Calculations on MnFe6Ge [P-6m2] with DFT (r2SCAN) yield a total spin moment per formula unit of 10.35 μB.

With DFT (r2SCAN), we obtain for HfMn5Al7 [Imm2] a total spin moment per formula unit of 0.00 μB.

Calculations on NaLi2TaTe4 [P-42m] with DFT (r2SCAN) yield a total spin moment per formula unit of 0.00 μB.

With optB88-vdW, we obtain for MnFeNi [Imm2] (remark: doubtful: the run may have ended in a false, metastable or unconverged electronic or spin state) a total spin moment per formula unit of 0.30 μB.

Calculations on Cs3Mg(PH2)2(PO4) [P21] with DFT (r2SCAN) yield a total spin moment per formula unit of 0.00 μB.

Calculations on TiCr2In [P4mm] with DFT (r2SCAN) (remark: the magnetic order is undecided) yield a total spin moment per formula unit of 0.00 μB.

Calculations on In11VMo12O48 [Cmmm] with r2SCAN+U (remark: the magnetic order is undecided) yield a total spin moment per formula unit of 14.00 μB.

With DFT (PBE), we obtain for InTaO4 [Cmcm] a total spin moment per formula unit of 0.00 μB.

With DFT (r2SCAN), we obtain for Sr5Ti3Si16N28 [P-43m] a total spin moment per formula unit of 2.00 μB.

With r2SCAN+rVV10, we obtain for Ni3As2 [P-6m2] a total spin moment per formula unit of 0.00 μB.

With DFT (r2SCAN), we obtain for K4LiSn2N3 [P1] (remark: the magnetic order is undecided) a total spin moment per formula unit of 0.97 μB.

Calculations on U4Ir4TlIn [P4/m] with HISS (remark: another spin order may be lower) yield a total spin moment per formula unit of 8.58 μB.

With PW91, we obtain for Co3Fe [Pm-3m] a total spin moment per formula unit of 7.38 μB.

With DFT (LDA), we obtain for CoRhBi3 [Cmmm] a total spin moment per formula unit of 0.00 μB.

Calculations on Zn4FeScO7 [P63/mmc] with r2SCAN+U yield a total spin moment per formula unit of 0.00 μB.

With DFT (PBEsol), we obtain for Co4ZnGe3 [R3] (remark: another spin order may be lower) a total spin moment per formula unit of 1.98 μB.

With HSE06+D3, we obtain for InNHF [Pmn21] a total spin moment per formula unit of 0.00 μB.

With DFT (r2SCAN), we obtain for UAu2Bi7 [P-3m1] a total spin moment per formula unit of 0.00 μB.

Calculations on Cr2GeAs [P21] with DFT (PBE) yield a total spin moment per formula unit of 2.6 μB.

Calculations on MgZnO2 [P3m1] with r2SCANh yield a total spin moment per formula unit of 0.00 μB.

Calculations on Tl2AuCl4 [P4/mmm] with r2SCAN+rVV10 yield a total spin moment per formula unit of 0.00 μB.

Calculations on Mn7CuO8 [P4/mmm] with hybrid DFT (HSE06) (remark: not the ground state) yield a total spin moment per formula unit of 35.19 μB.

With r2SCAN+U, we obtain for CoPt2O6 [P42/mnm] a total spin moment per formula unit of 4.98 μB.

Calculations on Np(PO4)F2 [Pmmn] with r2SCAN+rVV10 yield a total spin moment per formula unit of 2.0 μB.

Calculations on wulfenite (PbMoO4) with HSE06+D3 yield a total spin moment per formula unit of 0.00 μB.

Calculations on MoZn3 [I4/mmm] with DFT (r2SCAN) yield a total spin moment per formula unit of 0.00 μB.

Calculations on InCl [Cmcm] with HSE06+D3 yield a total spin moment per formula unit of 0.00 μB.

With DFT (r2SCAN), we obtain for KBaLaI6 [P312] a total spin moment per formula unit of 0.00 μB.

Calculations on NiCuC [P-3m1] with DFT (r2SCAN) (remark: the magnetic order is undecided) yield a total spin moment per formula unit of 0.47 μB.

With hybrid DFT (HSE06), we obtain for Heusler TaCo2Ga a total spin moment per formula unit of 2.00 μB.

With DFT (r2SCAN), we obtain for Ag3Mo2O8 [P-1] a total spin moment per formula unit of 0.00 μB.

Calculations on ThCr2Si2-type BaZn2P2 with DFT (PBE) yield a total spin moment per formula unit of 0.00 μB.